Formula & Space group & Case & lab value & Method & Remark & Result \\
\hline
La$_3$O$_2$S & P$\bar{3}$m1 & - & - & DFT-r2SCAN & - & ρ(300 K) 40.7 μΩ cm \\
MnAl6 & Cmcm & - & band gap = 0 eV (metallic, no gap) & PBEsol+DMFT at 600 K with a fixed double counting, paramagnetic & - & DMFT spectral gap in the paramagnetic state 0.0 eV; effective mass enhancement from dynamical mean-field theory 1.25; DMFT electronic specific heat coefficient per formula unit 5.8 mJ/(mol K²); highest DMFT-calculated instantaneous local moment along the quantization axis 1.92 Bohr magnetons; largest long-lived local moment of the paramagnet along a single axis from dynamical mean-field theory 0.28 Bohr magnetons \\
TeSe3O9 & Cc & - & - & DFT-r2SCAN & - & calculated electronic band gap 2.68 eV \\
Ba3BiP & Pnma & - & - & r2SCAN and r2SCAN+rVV10 & - & static dielectric constant ε$_0$ 18.4 \\
AlPtZr & P$\bar{6}$2m & - & - & DFT-r2SCAN & - & ρ (I ∥ a) at 300 K 110 μΩ cm; c-axis resistivity at 300 K 32 μΩ cm \\
Magnéli phase O$_{15}$Ti$_8$ & - & - & - & DFT-r2SCAN & - & calculated density 4.28 g/cm3; decomposition energy (negative if stable) 3 meV/atom; atomization energy per atom 6.78 eV/atom; density of states at the Fermi level 0.23 per eV per atom \\
CrSi & P213 & - & - & DFT-PBEsol & - & bulk elastic modulus 221 GPa \\
F$_8$Rb$_3$Ti & Cmcm & - & - & DFT-r2SCAN & - & VB effective density of states at 300 K 7.7e+20 cm^-3; E(VB) − E(VB−1) in the spin channel of the valence-band maximum 0.03 eV; depth of the opposite-spin valence-band top below the VBM 0.41 eV \\
A15 Mo3Pt & Pm-3n & (100) surface, ending in half a plane of Mo over Mo2Pt & - & DFT-r2SCAN & - & mean in-plane tensile surface stress 2.6 N/m \\
CdGaSbSe & R3m & - & - & DFT-PBEsol & - & elastic modulus C$_{44}$ 19.77 GPa; Voigt-Reuss-Hill Poisson ratio ν$_{VRH}$ 0.302; polycrystalline longitudinal sound velocity 3.847 km/s; transverse elastic wave velocity in the polycrystal 2.050 km/s; elastic Debye temperature θ$_D$ 223.6 K \\
BaMg$_2$O$_7$Si$_2$ & C2/c & electron transport & - & r2SCAN+SOC & - & 300 K Seebeck coefficient when doped to 1e+18 carriers per cubic centimeter -386 uV/K; 300 K Seebeck coefficient when doped to 1e+19 carriers per cubic centimeter -197 uV/K; 300 K Seebeck coefficient when doped to 1e+20 carriers per cubic centimeter -61 uV/K \\
Ca$_5$Pt$_3$ & I4/mcm & - & - & DFT-r2SCAN & - & Fermi-level DOS including spin-orbit effects 0.44 per eV per atom; cohesion energy calculated with SO coupling 4.06 eV/atom \\
C15H11ClLiN3O4 & P-1 & - & - & r2SCAN+rVV10 & - & CBM effective mass 3.30 m0 \\
InIr$_2$Zn & P4/mmm & 193Ir Mössbauer spectrum & - & DFT-r2SCAN & - & Ir isomer shift relative to Ir metal -1.43 mm/s \\
PdSnF6 & P-31c & - & - & DFT-r2SCAN & - & V$_{zz}$(Sn) -1.44 ×10²¹ V/m²; asymmetry parameter of the electric field gradient at Sn 0.00; V$_{zz}$(F) 14.0 ×10²¹ V/m²; asymmetry parameter of the electric field gradient at F 0.30 \\
LaRuPb & P4/nmm & - & - & optB88-vdW & - & D(E) averaged from about 0.2 eV below to about 0.2 eV above E$_F$ 1.029 states/eV per atom \\
NbNi$_2$SeTe & Pnma & - & - & r2SCAN+rVV10 & - & absorption cross section per unit volume of a small sphere in water from 400 to 700 nm 13 μm²/μm³; absorption cross section per unit volume of a small sphere in water from 700 to 1350 nm 3.9 μm²/μm³ \\
PaP2 & P4/nmm & (001) surface, ending in P over Pa & - & DFT-r2SCAN & - & mean in-plane tensile surface stress 3.1 N/m \\
F$_8$HgK$_6$ & R$\bar{3}$ & - & - & DFT-r2SCAN & - & volume per atom 17.9 Å³/atom \\
PbBiVO5 & C2/m & - & - & DFT-r2SCAN & - & E$_{form}$ -1.94 eV/atom \\
AgCuO$_4$V & Pnma & - & - & DFT-r2SCAN & - & elastic stiffness C44 18.2 GPa; elastic stiffness C55 42.4 GPa; elastic stiffness C66 34.4 GPa \\
Ba$_4$Mn$_3$O$_{12}$Yb & R$\bar{3}$m & - & - & r2SCAN+U & - & E$_{form}$ -2.68 eV/atom \\
AsCoLaO$_6$ & C2 & - & - & r2SCAN+U & - & CBM effective mass 11.00 m0 \\
barium manganate(V) & R$\bar{3}$m & - & - & r2SCAN+U & - & E$_{form}$ -2.46 eV/atom \\
orthorhombic LuAP & - & - & - & DFT-r2SCAN & without LO-TO splitting & highest-frequency Γ mode without LO–TO splitting 728 1/cm \\
IrLa$_3$Pt$_2$Zn$_3$ & P$\bar{6}$2m & - & - & DFT-r2SCAN & metallic, and in good metals electrons carry most of the heat & bulk/shear modulus ratio 3.15; longitudinal wave velocity 3.55 km/s; transverse acoustic velocity 1.68 km/s; Debye velocity 1.89 km/s; Θ$_D$ 202 K; minimum lattice thermal conductivity κ$_{min}$ 0.50 W m-1 K-1 \\
C$_{15}$H$_{20}$O$_3$ & P$\bar{1}$ & - & - & r2SCAN+rVV10 shifted to the HSE06 gap & - & refractive index in the long-wavelength limit 1.70; ε$_∞$ 2.88; refractive index at a wavelength of 589 nm 1.72; birefringence Δn at long wavelengths 0.163; birefringence (λ = 589 nm) 0.184; Abbe's number 35 \\
Ag2MnV2Se6 & C2/m & - & - & DFT-r2SCAN & - & on-site magnetic moment m_Mn 3.56 Bohr magnetons; on-site magnetic moment m_V 1.82 Bohr magnetons \\
famatinite Cu$_3$S$_4$Sb & - & - & band gap = 0.74 eV (famatinite, 298 K) & DFT-HSE06 & - & calculated electronic band gap 0.82 eV \\
Mo2P3 & C2/m & - & - & DFT-r2SCAN & - & N(E$_F$) 0.30 per eV per atom \\
Cu2CdSiTe2S2 & Fmm2 & - & - & HSE06+SOC & - & intrinsic conductivity normalised by the relaxation time τ at 600 K 7.6e-05 ×10¹⁸ per Ω m s; intrinsic conductivity normalised by the relaxation time τ at 900 K 0.0065 ×10¹⁸ per Ω m s \\
AlMoPt$_2$ & P4/mmm & - & - & DFT-HSE06 & - & calculated electronic band gap 0.00 eV \\